compound, symmetry, system, observed, method, remark, result
MAX-phase Ti2CGe, -, at p = 3 GPa, "Ti2CGe (211 MAX phase, P63/mmc) at ambient pressure: resistivity = 30 μΩ cm (300 K)", PBEsol, -, ρ(300 K) 15 uOhm cm
α-ferrous sulfate, "Cmcm, #63", -, "ordered moment = 4.1 μB (orthorhombic, for Fe, 4.2 K)", r²SCAN+U, -, "maximum on-site magnetic moment 3.46 Bohr magnetons; magnetisation μ0M 0.00 T; lowest energy among non-FM spin configurations, referenced to FM -5.9 meV per magnetic atom"
Ni1 Ta1, "Pm-3m, #221", -, -, r²SCAN, -, bulk modulus 224 GPa
CsCl-type ruthenium aluminide, -, "+1.5% equibiaxial strain in (111), other strain components zero", -, PBEsol, without LO-TO splitting, maximum zone-center phonon frequency (no LO-TO splitting) 318 1/cm
Al1 As1 P1 Y1, "R3m, #160", -, -, PET-OMat-S (machine-learned potential), -, formation energy -0.6 eV per atom
vaterite calcium carbonate (Ama2 model), -, -, -, r²SCAN, -, net magnetization 0.0 μB per atom
Fe2 In1 V1, "Fm-3m, #225", -, -, LDA, -, cell volume per atom 12 Å3/atom
Cr1 N3 Ti1 W1, "P3m1, #156", at p = 6 GPa, -, PBEsol, -, D(E) averaged from about 0.2 eV below to about 0.2 eV above EF 0.407 states/eV per atom; DOS spin polarization near EF -21.10 %; maximum spin magnetic moment on a single atom 2.011 Bohr magnetons